* orthorhombic SrAgGa (Imm2, No. 44): PET-OMAD-S (machine-learned potential) wavenumber of the lowest-lying optical phonon at the Brillouin zone centre (negative if imaginary) 68.24 1/cm
* cubic MoAs₂ (Fd3̄m, No. 227): r2SCAN wavenumber of the lowest-lying optical phonon at the Brillouin zone centre (negative if imaginary) 39.49 1/cm